formula & space group & functional & result \\
\hline
LiGaSeS & Cc & r2SCAN + SOC & Δ_SO 0.25 eV; spin splitting ΔE_VB 4 meV; VB spin-splitting coefficient α 0.14 eV Å; energy separation of the spin-split conduction bands 0.00 meV; spin-splitting parameter α of the conduction band 0.12 eV Å \\
Ti2Pd2GaSb & I-42d & r2SCAN + SOC & Δ_SO 0.10 eV; spin splitting ΔE_VB 0.00 meV; energy separation of the spin-split conduction bands 6 meV; spin-splitting parameter α of the conduction band 0.14 eV Å \\
Rb2Zn3S4 & Ibam & r2SCAN + SOC & Δ_SO 0.065 eV; spin splitting ΔE_VB 0.00 meV; VB spin-splitting coefficient α 0.00 eV Å; energy separation of the spin-split conduction bands 0.00 meV; spin-splitting parameter α of the conduction band 0.00 eV Å \\
CsCd4As3 & P4/mmm & r2SCAN + SOC & Δ_SO 0.27 eV; spin splitting ΔE_VB 0.00 meV; VB spin-splitting coefficient α 0.00 eV Å; energy separation of the spin-split conduction bands 0.00 meV; spin-splitting parameter α of the conduction band 0.00 eV Å \\
NaRaRhF6 & P312 & r2SCAN + SOC & Δ_SO 0.24 eV; spin splitting ΔE_VB 37 meV; energy separation of the spin-split conduction bands 25 meV \\
SrBeAsH & P3m1 & r2SCAN + SOC & Δ_SO 0.24 eV; spin splitting ΔE_VB 54 meV; VB spin-splitting coefficient α 0.70 eV Å; energy separation of the spin-split conduction bands 0.00 meV; spin-splitting parameter α of the conduction band 0.08 eV Å \\
CuAlSnSe4 & I-4 & r2SCAN + SOC & Δ_SO 0.17 eV; spin splitting ΔE_VB 0.00 meV; VB spin-splitting coefficient α 0.13 eV Å; energy separation of the spin-split conduction bands 0.00 meV; spin-splitting parameter α of the conduction band 0.18 eV Å \\
C12H30Cl3CoN6 & R-3 & r2SCAN + SOC & Δ_SO 0.10 eV; spin splitting ΔE_VB 0.00 meV; VB spin-splitting coefficient α 0.00 eV Å; energy separation of the spin-split conduction bands 0.00 meV; spin-splitting parameter α of the conduction band 0.00 eV Å \\
RbBaPaO4 & I4mm & r2SCAN + SOC & Δ_SO 1.25 eV; spin splitting ΔE_VB 78 meV; VB spin-splitting coefficient α 0.39 eV Å; energy separation of the spin-split conduction bands 49 meV; spin-splitting parameter α of the conduction band 0.17 eV Å \\
LiAgGa2Se4 & I-4 & r2SCAN + SOC & Δ_SO 0.26 eV; spin splitting ΔE_VB 11 meV; VB spin-splitting coefficient α 0.24 eV Å; energy separation of the spin-split conduction bands 0.00 meV \\
RbC10 & Im-3 & r2SCAN + SOC & Δ_SO 0.00 eV; spin splitting ΔE_VB 0.00 meV; VB spin-splitting coefficient α 0.00 eV Å; energy separation of the spin-split conduction bands 0.00 meV; spin-splitting parameter α of the conduction band 0.00 eV Å \\
Sc2Pd2BiSb & Pm & r2SCAN + SOC & Δ_SO 0.34 eV; spin splitting ΔE_VB 0.00 meV; energy separation of the spin-split conduction bands 19 meV; spin-splitting parameter α of the conduction band 0.21 eV Å \\
half-Heusler ScNiBi & - & r2SCAN + SOC & Δ_SO 0.35 eV; spin splitting ΔE_VB 0.00 meV; energy separation of the spin-split conduction bands 23 meV; spin-splitting parameter α of the conduction band 0.39 eV Å \\
Ba3GeO5 & P-43m & r2SCAN + SOC & Δ_SO 0.022 eV; spin splitting ΔE_VB 0.00 meV; energy separation of the spin-split conduction bands 0.00 meV \\
Ag6TaNbS8 & P-4m2 & r2SCAN + SOC & Δ_SO 0.072 eV; spin splitting ΔE_VB 0.00 meV; energy separation of the spin-split conduction bands 0.00 meV \\
Cu2InAlSe3S & P1 & r2SCAN + SOC & Δ_SO 0.070 eV; spin splitting ΔE_VB 0.00 meV; VB spin-splitting coefficient α 0.20 eV Å; energy separation of the spin-split conduction bands 0.00 meV; spin-splitting parameter α of the conduction band 0.17 eV Å \\
rock-salt KCl & - & r2SCAN + SOC & Δ_SO 0.12 eV; spin splitting ΔE_VB 0.00 meV; VB spin-splitting coefficient α 0.00 eV Å; energy separation of the spin-split conduction bands 0.00 meV; spin-splitting parameter α of the conduction band 0.00 eV Å \\